Calculated properties

Formula, Symmetry, Functional, Remark, Magnetic moment [μB/formula unit]
trigonal S8 V5, P3m1, r²SCAN, -, 0.00
MnFe3, Cmmm, LDA, another spin order may be lower, 6.87
rhombohedral N2 Nb3, R-3c, r²SCAN, -, 0.00
orthorhombic Ba1 Mg5 Sb4, Pmmn, r²SCAN, -, 0.00